Computed values

* MgPbSe2 (Pmn21): PET-OMAD-S (machine-learned potential) unit-cell volume 207.2 Å³, number of atoms in the cell 8
* WCo3PtNi3 (P-4m2): MACE-MPA-0 (machine-learned potential) volume of the conventional unit cell (8 atoms) 95.98 Å³
* Sc2Cr3S12 (C2/m): r²SCAN unit cell volume 1349 Å³, number of atoms in the cell 68, volume per atom 19.84 Å³
* LaMg2ZnN3 (P63/mmc): r²SCAN unit-cell volume 196.3 Å³, number of atoms in the cell 14
* YRu3B2 (P6/mmm): r²SCAN conventional cell volume (6 atoms) 78.41 Å³
* Ga2PSb (Pm): MACE-MPA-0 (machine-learned potential) conventional cell volume (12 atoms) 299.7 Å³, volume per atom 24.98 Å³
* AlGa3NAs3 (Pm): HSE06 unit cell volume 155.2 Å³, number of formula units Z 1
* Cs2Pt (Pnma): PBE volume of the conventional unit cell (12 atoms) 504.4 Å³, volume per atom 42.03 Å³
* PbVB3O7 (Cmme): PBE+U unit-cell volume (48 atoms) 464.6 Å³, volume per atom 9.680 Å³
* W3MoTe4Se4 (P-6m2): r²SCAN+rVV10 unit-cell volume (12 atoms) 276.4 Å³
* Li2BaSrCl6 (P4/mmm): PBEsol cell volume V (10 atoms) 215.5 Å³, volume per atom 21.55 Å³
* YFe2O5 (Pmmn): r²SCAN+U cell volume V (Z = 2) 197.0 Å³